DFT results

Formula	Symmetry	Method	Remark	Result
Al3 Cu2 La3	Cmcm	r²SCAN	-	cell volume V 737.3 Å³; number of atoms in the cell 32; volume per atom 23.04 Å³
Sc2MnFeGe2	Ibam	r²SCAN	-	cell volume V (24 atoms) 408.7 Å³
C4H6Cl10Ge4	P-1	SevenNet-l3i5+D3(BJ) (machine-learned potential)	-	cell volume V 464.6 Å³; number of formula units Z 1
Co2 Fe1 Ge4 Mn1 Sc2	C222	PBEsol	not the ground state	cell volume V (Z = 2) 292.7 Å³
H2 Li2 Pt1	I4/mmm	r²SCAN	-	cell volume V (Z = 2) 98.40 Å³
Cs4WS5	P21/m	r²SCAN	-	cell volume V 841.2 Å³; number of atoms in the cell 20
Cd1 Mn1 O7 V2	C2	AM05	not the ground state	cell volume V (22 atoms) 286.4 Å³
Nd2CuO4 (neodymium cuprate)	I4/mmm	PBEsol	-	cell volume V 178.4 Å³; number of atoms in the cell 14
C2 Co1 Sc1	P4/nmm	r2SCAN+rVV10	-	cell volume V (8 atoms) 79.79 Å³
CdSiO3 (cadmium metasilicate)	Cm	MACE-MPA-0 (machine-learned potential)	-	cell volume V (20 atoms) 233.8 Å³; volume per atom 11.69 Å³
In2AlP2As	P3m1	PBEsol	-	cell volume V 147.0 Å³; number of formula units Z 1
Au1 Pd1 Y1	I4mm	r²SCAN	-	cell volume V 120.1 Å³; number of atoms in the cell 6
Al3 B1 Sb4	Cm	PET-OMat-S (machine-learned potential)	-	cell volume V 434.2 Å³; number of atoms in the cell 16
Y4Pd3PtBi4	P-43m	HSE06	-	cell volume V 297.6 Å³; number of formula units Z 1
Ge1 O4 Si1	P321	rigid-ion Morse (force field)	-	cell volume V 218.1 Å³; number of formula units Z 2
O7 P2 V2	C2/m	r2SCAN+U	-	cell volume V (Z = 2) 246.8 Å³
La2 Rh1 Zn16	R3m	r²SCAN	-	cell volume V (hexagonal axes) 924.5 Å³; number of atoms in the cell 57
B3 Re4 W2	Pbcn	r²SCAN	-	cell volume V (36 atoms) 449.6 Å³
O6 Sb1 Sc1 Sr2	Fm-3m	r2SCAN+D3(BJ)	-	cell volume V (40 atoms) 519.7 Å³
Ga2 Nb1 Pd2 Zr1	Pm	HISS	-	cell volume V (Z = 1) 96.40 Å³
WGe2 (tungsten digermanide)	I4/mmm	PBE+D3(BJ)	-	cell volume V (Z = 2) 89.85 Å³
RhTe (rhodium monotelluride)	F-43m	PBE	-	cell volume V 211.2 Å³; number of atoms in the cell 8
As6 B1 Ga3 In2	Pmm2	PET-OMat-S (machine-learned potential)	-	cell volume V (Z = 1) 284.8 Å³
half-Heusler YNiSb	-	LDA	-	cell volume V (12 atoms) 238.2 Å³
Cs2UBr6	Fm-3m	PBEsol	-	cell volume V (Z = 4) 1333 Å³; volume per atom 37.02 Å³
As2 Co1 Zr6	P-62m	r2SCAN+rVV10	-	cell volume V 172.6 Å³; number of atoms in the cell 9; volume per atom 19.18 Å³
Co1 Fe1 Si1 Zn1	F-43m	SCAN	-	cell volume V (16 atoms) 187.3 Å³
B2 Co3 Y1	P6/mmm	LAK	-	cell volume V (Z = 1) 67.80 Å³; volume per atom 11.30 Å³
Sc3 Zr1	Cmmm	BLYP	-	cell volume V 195.2 Å³; number of formula units Z 2
Ag3 Cu2 Mg3	C222	PBEsol	-	cell volume V 254.3 Å³; number of formula units Z 2
Cu1 Hf2 N4 Sc1	P-3m1	r²SCAN	-	cell volume V (8 atoms) 99.92 Å³
Br3 Cl3 Cs2 Pb2	Cm	SOGGA	-	cell volume V (20 atoms) 696.0 Å³